Computed values

compound & symmetry & theory & result \\
\hline
AgGa$_{5}$S$_{8}$ & P-42m & DFT-r2SCAN & α$_{e}$ 0.655; conduction-band polaron binding energy 23 meV; m*$_{pol}$ (electron) 0.28 m_0; Frohlich coupling strength for holes 1.86; stabilisation energy of the hole polaron 66 meV; m* (hole polaron) 2.8 m_0 \\
Li$_{2}$HfF$_{6}$ & P-31m & DFT-r2SCAN & α$_{e}$ 11.4; Frohlich coupling strength for holes 10.9; average ħω_LO 64 meV \\
BaCeN$_{2}$ & P6$_{3}$/mmc & DFT-r2SCAN & α$_{e}$ 1.16; conduction-band polaron binding energy 66 meV; m*$_{pol}$ (electron) 0.80 m_0; Frohlich coupling strength for holes 1.35; stabilisation energy of the hole polaron 77 meV; m* (hole polaron) 1.2 m_0 \\
BeGeN2 & Pna21 & DFT-r2SCAN & α$_{e}$ 0.646; conduction-band polaron binding energy 70 meV; m*$_{pol}$ (electron) 0.41 m_0; Frohlich coupling strength for holes 1.30; stabilisation energy of the hole polaron 141 meV; m* (hole polaron) 1.9 m_0 \\
Cr2ZrO8 & P-3m1 & r2SCAN+rVV10 and r2SCAN & α$_{e}$ 2.82; conduction-band polaron binding energy 201 meV; m*$_{pol}$ (electron) 2.8 m_0; Frohlich coupling strength for holes 4.38; stabilisation energy of the hole polaron 322 meV \\
Ba$_{4}$RhSbO$_{8}$ & Cmmm & DFT-r2SCAN & α$_{e}$ 2.65; conduction-band polaron binding energy 146 meV; m*$_{pol}$ (electron) 2.1 m_0; Frohlich coupling strength for holes 4.02; stabilisation energy of the hole polaron 227 meV; m* (hole polaron) 7.2 m_0 \\
BaSrPtO3 & C2/m & DFT-r2SCAN & α$_{e}$ 2.26; conduction-band polaron binding energy 95 meV; Frohlich coupling strength for holes 3.51; stabilisation energy of the hole polaron 155 meV; average ħω_LO 41 meV \\
Ag$_{2}$SnTeS$_{2}$ & Cmc2$_{1}$ & r2SCAN+rVV10 and r2SCAN & α$_{e}$ 0.211; conduction-band polaron binding energy 4.8 meV; m*$_{pol}$ (electron) 0.097 m_0; Frohlich coupling strength for holes 0.549; stabilisation energy of the hole polaron 12 meV; m* (hole polaron) 0.59 m_0 \\